{"formula": "monoclinic germanium(IV) oxide", "sg": "P21/c", "xc": "PBEsol", "computed E_g (direct) [eV]": 3.468, "measured": "GeO2 (rutile, P42/mnm): optical gap = 5.35 eV (direct-allowed transition)"}
{"formula": "monoclinic TiSi2O6", "sg": "C2", "xc": "PBE0", "computed E_g [eV]": 6.93}
{"formula": "tetragonal AgFeI4", "sg": "I-4", "xc": "AM05", "remark": "not the ground state", "elastic stiffness coefficient c44 [GPa]": 7.18, "maximum spin magnetic moment on a single atom [μB]": 3.521, "Hill-averaged Poisson ratio": 0.287, "aggregate compressional wave velocity V_P [km s⁻¹]": 1.819, "transverse elastic wave velocity in the polycrystal [km s⁻¹]": 0.993, "Debye temperature from elastic wave velocities [K]": 99.15}
{"formula": "rhombohedral Rb3Au3Sb2", "sg": "R-3m", "case": "(01-12) surface plane, half a plane of RbAu termination above Rb", "xc": "r2SCAN+rVV10", "WF [eV]": 2.54}